crystal  symmetry  functional  theoretical band gap [eV]
Ba4InO8Sb  Cmmm  HSE06  4.22
RbInSn  P4/nmm  HSE06  0.00
NaCu3S2  R-3m  r²SCAN+rVV10  0.89
Br5IRb6  C2/m  r²SCAN+rVV10  4.60
AlGeRe  P4/nmm  G0W0 with spin-orbit coupling  0.43
O12Pu3Rb2Ru  P2  HSE06  1.89
dizirconium carbide  R-3m  HSEsol  0.00
SSe7TiZr3  P3m1  HSE06+D3(BJ)  0.42